Computed values

r²SCAN predicts that BeNa$_2$Se$_2$ in Ibam (300 K) has a lattice thermal conductivity of 1.9 W/(m K), an isotopically pure lattice thermal conductivity of 1.9 W/(m K), a lattice thermal conductivity in 100 nm grains of 1.5 W/(m K), a lattice thermal diffusivity of 1.1 mm²/s, an isochoric heat capacity of 1.79 MJ/(m³ K) and a heat capacity weighted anharmonic linewidth percent of frequency of 3.0.

r²SCAN gives P$_2$Te$_2$O$_9$ in Cc (600 K) a lattice thermal conductivity (a) of 1.7 W/(m K), a lattice thermal conductivity (b) of 1.3 W/(m K) and a lattice thermal conductivity (c) of 1.3 W/(m K).

r2SCAN+rVV10 predicts that EuCsSiS$_4$ in P2$_1$2$_1$2$_1$ (600 K) has a lattice thermal conductivity (a) of 0.50 W/(m K), a lattice thermal conductivity (b) of 0.68 W/(m K) and a lattice thermal conductivity (c) of 0.32 W/(m K).

r²SCAN predicts that Bi$_2$YO$_4$I in P4/mmm (300 K) has a lattice thermal conductivity (a) of 8.3 W/(m K), a lattice thermal conductivity (b) of 8.3 W/(m K) and a lattice thermal conductivity (c) of 1.4 W/(m K).